Calculated properties

Crystal  Space group  System  Method  Remark  Result
CsLiMnTe2  I-4m2  +1.6% biaxial strain in the (001) plane  MS-B86bl  not the ground state  V/N 35.6 A^3/atom
ruthenium(0001)–yttrium fluoride (001) interface  -  -  r2SCAN+rVV10  -  interfacial spacing d 2.17 Å
PdTeBr₂  P1̄  -  HSE06 hybrid DFT  -  theoretical direct band gap 1.57 eV; theoretical Eg^SOC 1.22 eV; theoretical direct band gap with SOC 1.54 eV
hafnium copper phosphide HfCu₂P₂  P3̄m1  -  r2SCAN with spin–orbit coupling  The undoped crystal's own electrons and holes change the coefficient by 10 μV/K or more up to 10²¹ per cm³ at 300 K, up to 10²¹ at 600 K and up to 10²¹ at 900 K, and the second set's often at heavier doping and lower temperature too. Those values, of which some even have their sign reversed, hang on the overlap, and on giving electrons and holes the same relaxation time. r2SCAN can close a real gap  Sa (undoped, 300 K) 1 μV/K; Sa (undoped, 600 K) 3 μV/K; Sa (undoped, 900 K) 6 μV/K; Seebeck coefficient along c at zero doping and T = 300 K -9 μV/K; Seebeck coefficient along c at zero doping and T = 600 K -15 μV/K; Seebeck coefficient along c at zero doping and T = 900 K -18 μV/K
Ge₃Si₇  R3m  -0.75% biaxial strain in the (0001) plane  GFN1-xTB (tight binding)  -  V/N 22.4 A^3/atom
vanadium iron antimonide VFeSb  P6₃/mmc  -  PET-OMat-S (machine-learned potential)  without LO-TO splitting  highest phonon wavenumber at q = 0 (without LO–TO splitting) 246 cm^-1
scandium lead tantalum oxide ScPb₂TaO₆  P2₁/c  -  DFT (PBEsol)  -  V/N 13.2 A^3/atom
film of amorphous La₀.₆Al₀.₄O₁.₂₉N₀.₁₄ on 4H-SiC  -  -  r2SCAN meta-GGA  a learned potential made the glass  insulator density 5.11 g/cm³; ion-clamped dielectric constant of the insulator 3.82
yttrium copper telluride Y₂CuTe  P2₁/m  -  TM  -  density of states within about 0.4 eV of the Fermi energy 0.718 states/eV per atom
strontium indium oxide Sr₂In₂O₅  C2/m  Cl_O center, site 2a at 0 0 0  r2SCAN with HSE06 band edges  further charges may be stable  donor level (+1/0) above Ev 3.01 eV; donor level (+1/0) below Ec 0.02 eV
intermetallic AgAu₂Zn₄  R3̄m  -  r2SCAN meta-GGA  -  bulk modulus B0 108 GPa
Mg2SeTe  R-3m  -  SOGGA11  -  Debye temperature derived from elastic moduli 330.4 K
intermetallic Ti₄In₉Hg  Pm  far pair  optPBE-vdW  doubtful: the average over energy may be far from the value at the Fermi level itself, and can even change the other way  density of states within about 0.4 eV of the Fermi energy 0.739 states/eV per atom
non-crystalline Ge₄₂Si₁₄Te₂₇Se₁₇  -  -  r2SCAN+rVV10  a learned potential made the glass; this method failed its lab check; its conductivities tend to be low  thermal conductivity (Allen-Feldman, 300 K) 0.168 W/(m K); α(300 K) 0.125 mm²/s
VNbGe₂Sb₂  P4mm  neutral antisite vanadium on the niobium sublattice, 24-atom cell, from the pure elements  MS-B86bl  doubtful: it includes the strain energy of another functional's geometry  ΔEf 0.63 eV
zirconium nickel germanide Zr₃NiGe₃  C2/m  -  r2SCAN meta-GGA  -  density of electronic states at εF 0.46 per eV per atom